| Compound | Space group | Method | Result |
|---|---|---|---|
| Ti2Zn5Si | Pbam | r2SCAN | average volume of titanium atoms by Bader partitioning 10.6 Å^3; average volume of zinc atoms by Bader partitioning 14.8 Å^3; average volume of silicon atoms by Bader partitioning 18.6 Å^3 |
| Y2In3Si2 | C2/m | r2SCAN | average volume of yttrium atoms by Bader partitioning 16.8 Å^3; average volume of indium atoms by Bader partitioning 24.9 Å^3; average volume of silicon atoms by Bader partitioning 24.0 Å^3 |
| ZnRhCaSr | R3m | r2SCAN+rVV10 | average volume of strontium atoms by Bader partitioning 29.9 Å^3; average volume of calcium atoms by Bader partitioning 29.4 Å^3; average volume of rhodium atoms by Bader partitioning 36.8 Å^3; average volume of zinc atoms by Bader partitioning 22.5 Å^3 |
| Pu$_2$Cs$_2$O$_7$ | C2/m | r2SCAN+U | average volume of cesium atoms by Bader partitioning 34.2 Å^3; average volume of plutonium atoms by Bader partitioning 14.5 Å^3; average volume of oxygen atoms by Bader partitioning 16.1 Å^3 |
| IrRhW$_2$ | Pmmm | r2SCAN | average volume of tungsten atoms by Bader partitioning 13.5 Å^3; average volume of rhodium atoms by Bader partitioning 15.1 Å^3; average volume of iridium atoms by Bader partitioning 16.9 Å^3 |
| GaNb$_4$GeC$_2$ | P$\bar{6}$m2 | r2SCAN | average volume of niobium atoms by Bader partitioning 13.3 Å^3; average volume of gallium atoms by Bader partitioning 19.7 Å^3; average volume of germanium atoms by Bader partitioning 19.4 Å^3; average volume of carbon atoms by Bader partitioning 11.4 Å^3 |
| platinum(IV) oxide | P6$_3$mc | r2SCAN+rVV10 | average volume of platinum atoms by Bader partitioning 13.2 Å^3; average volume of oxygen atoms by Bader partitioning 10.8 Å^3 |
| Sc$_2$HoRb$_3$S$_6$ | C2/m | r2SCAN+rVV10 | average volume of rubidium atoms by Bader partitioning 26.1 Å^3; average volume of holmium atoms by Bader partitioning 15.1 Å^3; average volume of scandium atoms by Bader partitioning 10.4 Å^3; average volume of sulfur atoms by Bader partitioning 30.7 Å^3 |
| CaCO3 | Pnma | r2SCAN | average volume of calcium atoms by Bader partitioning 12.0 Å^3; average volume of carbon atoms by Bader partitioning 3.1 Å^3; average volume of oxygen atoms by Bader partitioning 15.7 Å^3 |
| Au$_2$Cu$_3$Y | P6/mmm | r2SCAN | average volume of yttrium atoms by Bader partitioning 15.7 Å^3; average volume of copper atoms by Bader partitioning 14.5 Å^3; average volume of gold atoms by Bader partitioning 20.8 Å^3 |
| Ga$_2$Cu$_2$Sr$_3$ | Pbcm | r2SCAN | average volume of strontium atoms by Bader partitioning 21.6 Å^3; average volume of copper atoms by Bader partitioning 23.2 Å^3; average volume of gallium atoms by Bader partitioning 32.8 Å^3 |
| CoZrHf | Ima2 | r2SCAN | average volume of hafnium atoms by Bader partitioning 18.3 Å^3; average volume of zirconium atoms by Bader partitioning 17.1 Å^3; average volume of cobalt atoms by Bader partitioning 19.5 Å^3 |